Calculated properties

crystal  space group  system  functional  remark  Sommerfeld coefficient [mJ/(mol K²)]
VFeSb  P6_3/mmc  (11-20) facet, 6.5 Å film  PBEsol+DMFT  -  24.720
TaRu2In  Fm-3m  -  PBEsol+DMFT  -  0.796
CaFeIrP2  I-4m2  (100) facet, 3.9 Å film  PBEsol+DMFT  doubtful: the cells may differ in a second way, such as a distortion that only some of them made, so their differences needn't come from the stated change  69.75
TiNbWAl  F-43m  -  PBEsol+DMFT  -  0.724
RhPtNi2  I-4m2  (100) facet, 3.6 Å film  PBEsol+DMFT  -  54.64
NbGeAs  P4/nmm  (100) facet, 5.3 Å film  PBEsol+DMFT  -  7.509
HfNbInAl  P4mm  -  PBEsol+DMFT  -  4.400
Ti8CoPd3  P4/mmm  +1% biaxial strain in the (110) plane  PBEsol+DMFT  -  28.45
TaVW2  Fm-3m  -  PBEsol+DMFT  -  8.568
Ti2V2C3  C2/m  (001) facet, 9.9 Å film  PBEsol+DMFT  -  19.663
HfZrNiSi3  Pm  -  PBEsol+DMFT  -  12.204
CoRhAl  F-43m  on the lattice of CoCuAl  PBEsol+DMFT  -  42.00